Calculations on BiNbO4 (bismuth niobate) in Cmc21 with r2SCAN yield an abs(CQ) for Nb of 34.5 MHz and a highest NQR transition frequency for Nb of 5.68 MHz.
Calculations on RbLi2BrCl2 in Immm (+1.6% uniaxial strain along [010], other dimensions held) with HSE06+BSE yield a binding energy of the first direct exciton of 0.891 eV, an energy of the lowest optically active exciton of 5.151 eV and a n(589 nm) with excitonic effects of 1.823.
Calculations on hexagonal TaB2(0001) on orthorhombic SiS2(100) with r2SCAN+rVV10 yield a minimum interfacial distance of 2.38 Å and an interfacial dipole energy of -0.43 eV.
With GW (G₀W₀@HSE06), we obtain for In3PTe3 in Pmn21 (start: HSE06) a computed energy gap of 0.90 eV.
With r2SCAN+rVV10, we obtain for a (100)-oriented tetragonal arsenic pentoxide surface (another cut) an E_surf of 0.96 J/m2.
With PBEsol+DMFT, we obtain for IrCu2Ni in I4/mmm a largest local d moment surviving at long times in the paramagnet of 0.302 μ_B, a highest instantaneous on-site magnetic moment of the d electrons of 1.033 μ_B and a quasiparticle mass renormalization of 1.374.
Calculations on Na4Al3Si3O12Cl in P-43n with r2SCAN yield an electron Fröhlich coupling constant of 2.92, a conduction-band polaron binding energy of 172 meV, an e⁻ polaron eff. mass of 0.92 m₀ and an effective longitudinal optical phonon frequency of 57 meV.
With N12, we obtain for YAgZnAl2 in I4mm a cell volume per atom of 18.8 Å³ per atom.
With PET-OMat-S (machine-learned potential), we obtain for La2Rh4FeP3 in P-4m2 a K0 of 147 GPa.
With r2SCAN, we obtain for Bi3AuO6 in Cmc21 an energy separation ΔE to the next valence band of 0.15 eV.
Calculations on S vacancy in Ba2Cu2Cd2S5 in C2/m (site 2a at 0 0 0) with HSE06 (remark: further charges may be stable) yield an ε(0/+2) − Ev of 1.05 eV and an Ec − ε(0/+2) of 1.14 eV.
Calculations on SrCo12B6 in R-3m with r2SCAN yield a magnetic moment of 0.54 Bohr magnetons per atom.
With r2SCAN with HSE06's shift, we obtain for amorphous Al82Hf18 oxide (remark: a learned potential made the glass) a computed optical band gap Eg from the Tauc plot of 5.844 eV and a refractive index at 633 nm of 1.762.
Calculations on MoSi2C3 in P3m1 with PBEsol yield a lowest optical-branch frequency at the BZ center (negative for an imaginary mode) of 119.1 1/cm.
Calculations on MgBeSn2P4 in I-4 with r2SCAN (remark: signs depend on the cell's orientation) yield a SHG coefficient d14 of 42.2 pm/V and a SHG coefficient d31 of 19.5 pm/V.
With r2SCAN+U+rVV10 shifted to the HSE06 gap, we obtain for Tl2AgVBr6 in P-1 a n∞ of 2.20, an ε_inf of 4.84, a refractive index at 589 nm of 2.35, a long-wavelength birefringence of 0.026, a birefringence at a wavelength of 589 nm of 0.072 and a photon energy at which the direct absorption coefficient reaches 1 μm⁻¹ of 2.36 eV.